Simulation summary

- Li4C3 (No. 12): r²SCAN+rVV10 volumetric mass density 1.57 g/cm^3, decomposition energy (negative if stable) 6 meV per atom, E_coh 4.32 eV/atom
- PdS2O7 (No. 14): r2SCAN meta-GGA volumetric mass density 3.53 g/cm^3
- TaCo3 (I4/mmm): DFT (PBEsol) volumetric mass density 12.64 g/cm^3, mean nearest-neighbour distance 2.545 Å, a-axis lattice constant 3.600 Å, unit-cell edge length c 7.254 Å, mean distance between the tantalum site and the 12 closest atoms 2.552 Å [experimental value: TaCo3 (α, Cu3Au type, Pm-3m): density 12.25 g/cm³ (X-ray density, metastable phase, X-ray diffraction)]
- Sr3BAsO3 (No. 194): r2SCAN meta-GGA volumetric mass density 4.178 g/cm^3, mean nearest-neighbour distance 2.062 Å, a-axis lattice constant 5.292 Å, unit-cell edge length c 13.00 Å, average Sr-site bond length (first coordination sphere) 2.592 Å
- Ta2Ru3 (No. 10): r2SCAN meta-GGA volumetric mass density 14.35 g/cm^3, decomposition energy (negative if stable) 13 meV per atom, E_coh 7.37 eV/atom, density of states at the Fermi energy 0.44 per eV per atom
- amorphous Si60Sr40 oxide: r²SCAN+rVV10 (remark: a learned potential made the glass) specific mass 3.40 g/cm^3
- CaGaSiN3 (No. 9): r2SCAN meta-GGA volumetric mass density 4.13 g/cm^3, decomposition energy (negative if stable) 2 meV per atom, E_coh 5.17 eV/atom
- Li10Lu10O19 (No. 5): r2SCAN meta-GGA volumetric mass density 7.37 g/cm^3, decomposition energy (negative if stable) 27 meV per atom, E_coh 5.98 eV/atom
- Cd3Sn2S2Te3 (R3m): r2SCAN meta-GGA volumetric mass density 6.400 g/cm^3, mean nearest-neighbour distance 2.924 Å, a-axis lattice constant 4.222 Å, unit-cell edge length c 51.52 Å, mean distance between the cadmium site and the 6 closest atoms 2.929 Å
- Fe3Al (R-3m): r2SCAN meta-GGA volumetric mass density 6.67 g/cm^3, decomposition energy (negative if stable) -5 meV per atom, E_coh 4.58 eV/atom, density of states at the Fermi energy 0.39 per eV per atom [experimental value: Fe3Al (Fm-3m): density 6.72 g/cm³]
- Ba4Fe2S4I5 (I4/m): r2SCAN meta-GGA volumetric mass density 4.72 g/cm^3, decomposition energy (negative if stable) -39 meV per atom, E_coh 4.15 eV/atom
- RhAl2 (No. 139): r2SCAN meta-GGA volumetric mass density 6.222 g/cm^3, mean nearest-neighbour distance 2.608 Å, a-axis lattice constant 3.174 Å, unit-cell edge length c 8.311 Å, mean distance between the rhodium site and the 14 closest atoms 2.801 Å
- amorphous Ge25Si6Te41Se28: r²SCAN+rVV10 (remark: a learned potential made the glass) gravimetric density 4.803 g/cm^3, Young's modulus 19.929 GPa, ⟨CN⟩ 2.643, average bond length d_avg 2.530 Å, formation energy per atom (E_form) -0.080 eV/atom
- V3Cr5Ag2 (No. 99): r2SCAN meta-GGA volumetric mass density 7.38 g/cm^3, decomposition energy (negative if stable) 103 meV per atom, E_coh 3.62 eV/atom, density of states at the Fermi energy 0.54 per eV per atom
- MoSi (No. 62): r2SCAN meta-GGA volumetric mass density 6.870 g/cm^3, mean nearest-neighbour distance 2.516 Å, a-axis lattice constant 5.813 Å, b lattice parameter 3.138 Å, unit-cell edge length c 6.572 Å, mean separation ⟨d⟩ between silicon and its 8 closest neighbors 2.578 Å
- Ca3IrO5 (No. 51): r²SCAN+rVV10 volumetric mass density 5.16 g/cm^3, decomposition energy (negative if stable) 51 meV per atom, E_coh 5.66 eV/atom